Computed values

r2SCAN meta-GGA run on CaMg2 [P63/mmc] finished: cell volume V (Z = 4) = 337.2 Å³
SevenNet-l3i5 (machine-learned potential) run on Y-Ag-Al compound Y3Ag2Al [P4/mmm, no. 123] finished: cell volume V = 144.4 Å³, number of atoms in the cell = 6
r2SCAN+rVV10 run on Bi4SeS [P-3m1] finished: cell volume V (12 atoms) = 360.3 Å³
MACE-MPA-0 (machine-learned potential) run on Pb4MgS4Se [R-3m] finished: cell volume V (hexagonal axes, Z = 3) = 775.6 Å³, volume per atom = 25.86 Å³
r2SCAN meta-GGA run on Ba2SrIrO6 (barium strontium iridium oxide) [C2/m, no. 12] finished: cell volume V (Z = 2) = 315.8 Å³
r2SCAN+rVV10 run on BaZnSbP [P4/nmm, no. 129] finished: cell volume V = 207.4 Å³, number of atoms in the cell = 8
DFT (PBEsol) run on Cu2SeBr [R3m, no. 160] finished: cell volume V (hexagonal axes, Z = 3) = 251.3 Å³
GAM run on Zn2Ga2Sn2BiSb5 [C2] finished: cell volume V (24 atoms) = 828.3 Å³, volume per atom = 34.51 Å³
WC run on MgZnO2 (magnesium zinc oxide) [P4/nmm, no. 129] finished: cell volume V = 76.53 Å³, number of formula units Z = 2
HISS run on Mg-Ir-Zn compound MgIrZn2 [P4/mmm, no. 123] finished: cell volume V (4 atoms) = 57.93 Å³
MACE-MPA-0 (machine-learned potential) run on Mn-Co-Rh-Al compound Mn2CoRh5Al8 [I4/mmm, no. 139] finished: cell volume V (32 atoms) = 421.4 Å³, volume per atom = 13.17 Å³
r2SCAN meta-GGA run on LaAu2GeSb [P4/nmm] finished: cell volume V = 231.1 Å³, number of formula units Z = 2, volume per atom = 23.11 Å³
PBE+D3(BJ) run on WReS4 (tungsten rhenium sulfide) [P-6m2, no. 187] finished: cell volume V = 103.1 Å³, number of formula units Z = 1, volume per atom = 17.19 Å³
DFT (PBE) run on HfTi2N3 (hafnium titanium nitride) [I4/mmm, no. 139] finished: cell volume V (Z = 2) = 125.4 Å³
r2SCAN meta-GGA run on Ru-Rh-Ag-Al compound RuRhAgAl [F-43m, no. 216] finished: cell volume V = 231.2 Å³, number of atoms in the cell = 16
r2SCAN meta-GGA run on CaZnHf2N4 (calcium zinc hafnium nitride) [P-3m1, no. 164] finished: cell volume V (8 atoms) = 107.0 Å³, volume per atom = 13.37 Å³
r2SCAN meta-GGA run on Sc-Mg-Cu compound ScMg2Cu9 [R-3m, no. 166] finished: cell volume V (hexagonal axes, Z = 3) = 497.2 Å³, volume per atom = 13.81 Å³
r2SCAN meta-GGA run on Pb2HfOS3 [Immm, no. 71] finished: cell volume V = 311.3 Å³, number of atoms in the cell = 14
DFT (PBEsol) run on YTiZrIr2 [I-4m2] finished: cell volume V (Z = 2) = 202.0 Å³
vdW-DF-cx run on Sc2AlP3 (scandium aluminum phosphide) [P-6m2, no. 187] finished: cell volume V = 108.9 Å³, number of formula units Z = 1
r2SCAN meta-GGA run on YGe2 (yttrium germanide) [P6/mmm, no. 191] finished: cell volume V (Z = 1) = 64.47 Å³, volume per atom = 21.49 Å³
r2SCAN+U run on BaNi2SiO6 [P1, no. 1] finished: cell volume V = 248.2 Å³, number of formula units Z = 2
r2SCAN+U+rVV10 run on MnIrBr6 (manganese iridium bromide) [P-31m, no. 162] finished: cell volume V (Z = 1) = 223.0 Å³, volume per atom = 27.88 Å³
DFT (PBEsol) run on Sr2Ca2SnPb3Te8 [C2/m, no. 12] finished: cell volume V = 1072 Å³, number of formula units Z = 2